formula  symmetry  theory  result
Tl2Te5  I4/m  PET-OMat-S (machine-learned potential)  unit cell volume 524.2 Å³; number of formula units Z 2
BiCuO3  P2_1/c, monoclinic  DFT-r2SCAN  unit cell volume (20 atoms) 272.3 Å³; volume per atom 13.61 Å³
Al2Mo5W  P-4m2, tetragonal  DFT-r2SCAN  unit cell volume 121.3 Å³; number of formula units Z 1
MoTaS3Se  P-6m2  PBE+D3(BJ)  unit cell volume 224.1 Å³; number of atoms in the cell 12; volume per atom 18.67 Å³
B2InKN2  P6_3/mmc, hexagonal  DFT-r2SCAN  unit cell volume (24 atoms) 506.6 Å³
Ru2PtNi  P4/mmm  DFT-PBE  unit cell volume (Z = 1) 54.65 Å³; volume per atom 13.66 Å³
Be3Sc2O3(BO3)2  R3  DFT-r2SCAN  unit cell volume (hexagonal axes, 48 atoms) 439.7 Å³; volume per atom 9.160 Å³
Ni3Sn4  C2/m  optB86b-vdW  unit cell volume 250.6 Å³; number of formula units Z 2
Sn5Ge11  Pm  DFT (LDA)  unit cell volume (16 atoms) 403.5 Å³
Ca2InIrPd  Pmmm, orthorhombic  DFT-PBEsol  unit cell volume 219.5 Å³; number of atoms in the cell 10
Ba2O5S  I4/mcm, tetragonal  DFT-r2SCAN  unit cell volume (32 atoms) 601.3 Å³; volume per atom 18.79 Å³
CrB-type CaSi  -  PET-OMat-S (machine-learned potential)  unit cell volume 190.3 Å³; number of formula units Z 4
N6Na3TaU2  C2/m, monoclinic  DFT-r2SCAN  unit cell volume (24 atoms) 333.8 Å³
hexagonal Si2W  -  PET-OMAD-S (machine-learned potential)  unit cell volume 119.9 Å³; number of atoms in the cell 9; volume per atom 13.32 Å³
Rb3SiTe3  C2/m, monoclinic  r2SCAN+rVV10  unit cell volume (Z = 4) 1124 Å³
benitoite-type BaO9Si3Ti  -  DFT-r2SCAN  unit cell volume (28 atoms) 375.5 Å³